First-principles data

YRh$_6$Ge$_4$ [P$\bar{6}$m2, hexagonal] / r²SCAN / misfit strain for the best symmetry-preserving match to 4H-SiC(0001): 13.9 % / smallest commensurate supercell area on 4H-SiC(0001) with strain ≤ 2%: 66 Å² / ε$_{misfit}$ on 4H-SiC(0001) (best simple match with symmetry retained): 13.9 % / lattice mismatch strain on 4H-SiC(0001) (best simple match): 13.9 %